compound	space group	theory	result	experimental value
mercury tungstate	C2/c, #15	HSE06	computed minimum vertical gap between the valence and conduction bands 4.06 eV	-
cubic potassium hexafluoroaluminate	-	HSE06	computed minimum vertical gap between the valence and conduction bands 8.83 eV	-
NaCd2AlS4	I-4, #82	HSEsol	computed minimum vertical gap between the valence and conduction bands 3.09 eV; ρ 3.56 g/cm³; energy relative to competing phases 37 meV/atom	-
KNaBe2F6	C2/m, #12	r2SCAN	computed minimum vertical gap between the valence and conduction bands 7.91 eV	-
Tl4SnSe3	I4cm	HSE06	computed minimum vertical gap between the valence and conduction bands 0.56 eV	-
lithium nitride	R3m, #160	HSE06	computed minimum vertical gap between the valence and conduction bands 3.48 eV	-
LiZnSb	F-43m	HSE06	computed minimum vertical gap between the valence and conduction bands 1.52 eV; ρ 5.22 g/cm³	LiZnSb (GaGeLi type, P63mc): density 5.222 g/cm³
KFeTi2O6	Amm2, #38	r2SCAN	computed minimum vertical gap between the valence and conduction bands 2.10 eV	-
Li2LuYO4	P21, #4	HSE06	computed minimum vertical gap between the valence and conduction bands 5.71 eV; ρ 5.64 g/cm³; energy relative to competing phases 12 meV/atom	-
LaZr2F11	Ibam, #72	PBE0	computed minimum vertical gap between the valence and conduction bands 9.15 eV; ρ 3.99 g/cm³; energy relative to competing phases -12 meV/atom	-
CdSbO3	R3, #146	HSE06	computed minimum vertical gap between the valence and conduction bands 3.09 eV	-
CsBaYCl6	P-6, #174	r2SCANh	computed minimum vertical gap between the valence and conduction bands 5.37 eV; ρ 3.81 g/cm³	-